DFT results

crystal; symmetry; functional; result
Ca2Au3Sn; Fmmm; r²SCAN; "ε_2 at 0.5 eV excluding the intraband (Drude) term 59; ε_2 at 0.75 eV excluding the intraband (Drude) term 42; ε_2 at 1 eV excluding the intraband (Drude) term 32; ε_2 at 1.25 eV excluding the intraband (Drude) term 23; ε_2 at 1.5 eV excluding the intraband (Drude) term 24; ε_2 at 2 eV excluding the intraband (Drude) term 7.5"
Y4NiS3; P2/c, #13; r²SCAN; "ε_2 at 0.5 eV excluding the intraband (Drude) term 60; ε_2 at 0.75 eV excluding the intraband (Drude) term 31; ε_2 at 1 eV excluding the intraband (Drude) term 22; ε_2 at 1.25 eV excluding the intraband (Drude) term 13; ε_2 at 1.5 eV excluding the intraband (Drude) term 9.0; ε_2 at 2 eV excluding the intraband (Drude) term 8.2"
HfZrCuIn; P4mm, #99; r²SCAN; "ε_2 at 3 eV excluding the intraband (Drude) term 13; ε_2 at 5 eV excluding the intraband (Drude) term 8.9"
Sc2Hf2N3; C2/m, #12; r²SCAN; "ε_2 at 0.5 eV excluding the intraband (Drude) term 54; ε_2 at 0.75 eV excluding the intraband (Drude) term 33; ε_2 at 1 eV excluding the intraband (Drude) term 26; ε_2 at 1.25 eV excluding the intraband (Drude) term 20; ε_2 at 1.5 eV excluding the intraband (Drude) term 16; ε_2 at 2 eV excluding the intraband (Drude) term 18"
BaAu4In; C2/m; r²SCAN; "ε_2 at 3 eV excluding the intraband (Drude) term 6.8; ε_2 at 5 eV excluding the intraband (Drude) term 5.1"
Sc5Sn3S; P6_3/mcm, #193; r²SCAN; "ε_2 at 0.5 eV excluding the intraband (Drude) term 52; ε_2 at 0.75 eV excluding the intraband (Drude) term 31; ε_2 at 1 eV excluding the intraband (Drude) term 25; ε_2 at 1.25 eV excluding the intraband (Drude) term 17; ε_2 at 1.5 eV excluding the intraband (Drude) term 16; ε_2 at 2 eV excluding the intraband (Drude) term 20"
CaNi6Si4; P-6m2, #187; r²SCAN; "ε_2 at 3 eV excluding the intraband (Drude) term 9.9; ε_2 at 5 eV excluding the intraband (Drude) term 8.3"
EuIr2Si2; I4/mmm; r²SCAN; "ε_2 at 0.5 eV excluding the intraband (Drude) term 54; ε_2 at 0.75 eV excluding the intraband (Drude) term 43; ε_2 at 1 eV excluding the intraband (Drude) term 23; ε_2 at 1.25 eV excluding the intraband (Drude) term 21; ε_2 at 1.5 eV excluding the intraband (Drude) term 19; ε_2 at 2 eV excluding the intraband (Drude) term 14"
Zn7Al; P-6m2, #187; r²SCAN; "ε_2 at 3 eV excluding the intraband (Drude) term 12; ε_2 at 5 eV excluding the intraband (Drude) term 1.5"
SrNi5B2; Immm, #71; r²SCAN; "ε_2 at 0.5 eV excluding the intraband (Drude) term 40; ε_2 at 0.75 eV excluding the intraband (Drude) term 35; ε_2 at 1 eV excluding the intraband (Drude) term 35; ε_2 at 1.25 eV excluding the intraband (Drude) term 36; ε_2 at 1.5 eV excluding the intraband (Drude) term 34; ε_2 at 2 eV excluding the intraband (Drude) term 22"
ScMg2Au8; C2/m, #12; r²SCAN; "ε_2 at 3 eV excluding the intraband (Drude) term 11; ε_2 at 5 eV excluding the intraband (Drude) term 5.4"
Rh2In; Pnma, #62; r²SCAN; "ε_2 at 3 eV excluding the intraband (Drude) term 12; ε_2 at 5 eV excluding the intraband (Drude) term 6.1"